First-principles data

| formula | functional | electron barrier from the first layer into the second [eV] | hole barrier from the first layer into the second [eV] | calculated first layer's gap [eV] | calculated second layer's gap [eV] |
|---|---|---|---|---|---|
| interface of Cd0.625Mg0.375S0.5Se0.5 with MgS0.125Se0.625Te0.25, strained to ZnTe (001) | HSE06 with spin–orbit coupling | 0.856 | -0.205 | 2.253 | 2.904 |
| interface of AlxGa1−xSb (x = 0.75) with In0.8125Al0.1875As0.9375Sb0.0625, strained to InAs (001) | HSE06 with spin–orbit coupling | -1.117 | 0.354 | 1.313 | 0.550 |